Calculated properties

With r²SCAN + spin-orbit coupling, we obtain for Zr₃Fe₂Co (P4/mmm, no. 123) an anisotropy constant K of -0.29 MJ/m³, an E_MCA of -0.059 meV per magnetic atom and a spin magnetisation of 0.23 T. Calculations on Zr₆FeTe₂ (P6̄2m, no. 189) with r²SCAN + spin-orbit coupling yield an anisotropy constant K of 0.17 MJ/m³ and an E_MCA of 0.21 meV per magnetic atom.